Simulation summary

[r2SCAN+U] CrSnGeO6 [#102], (110)-oriented surface, top layer 2 O, then O: E_surf = 0.95 J/m²
[DFT-r2SCAN] LiAg3O2 [#72], for T = 300 K: median mean free path of heat-carrying phonons = 6.7 nm, median group velocity vg of the heat carriers = 1.6 km/s, median lifetime of heat-carrying phonons = 4.6 ps